With rev-vdW-DF2, we obtain for Nb3Te2 (space group I4/mmm, No. 139) (+2% biaxial strain in the (001) plane) a lowest optical phonon at the zone centre (negative if imaginary) of 43.02 cm⁻¹. Calculations on ecandrewsite (ZnTiO3) (+2.4% biaxial strain in the (0001) plane, other dimensions held) with PBEsol yield a lowest optical phonon at the zone centre (negative if imaginary) of 115.7 cm⁻¹, a mean electronic relative permittivity of 5.934, a long-wavelength refractive index (mean over directions) of 2.436 and a birefringence (extraordinary less ordinary index) of -0.271. With PET-MAD-S 1.6 (machine-learned potential), we obtain for Mo4SnGeC2 (space group P-6m2, No. 187) a lowest optical phonon at the zone centre (negative if imaginary) of 72.20 cm⁻¹. With MACE-MPA-0 (machine-learned potential), we obtain for Ba2PtIrSb2 (space group P-6m2, No. 187) a lowest optical phonon at the zone centre (negative if imaginary) of 26.37 cm⁻¹. Calculations on Mg2Zn2S3Se (space group P3m1, No. 156) with PBEsol yield a lowest optical phonon at the zone centre (negative if imaginary) of 39.77 cm⁻¹, a mean lattice thermal conductivity at 300 K of 10.19 W/(m K), a lattice thermal conductivity across the c axis at 300 K of 11.91 W/(m K), a lattice thermal conductivity along the c axis at 300 K of 6.742 W/(m K) and a mean lattice thermal conductivity at 300 K with a single isotope of each element of 10.67 W/(m K). Calculations on YPdP (space group P6_3/mmc, No. 194) (+3% biaxial strain in the (0001) plane, other dimensions held) with HISS yield a lowest optical phonon at the zone centre (negative if imaginary) of 27.29 cm⁻¹. Calculations on K4ZnSb2 (space group R-3m, No. 166) (-1% biaxial strain in the (10-10) plane) with PET-OMAD-S+D3(BJ) (machine-learned potential) yield a lowest optical phonon at the zone centre (negative if imaginary) of 19.61 cm⁻¹. With PET-OMat-S (machine-learned potential), we obtain for FeCu2Zn4 (space group I4/mmm, No. 139) a lowest optical phonon at the zone centre (negative if imaginary) of 64.31 cm⁻¹.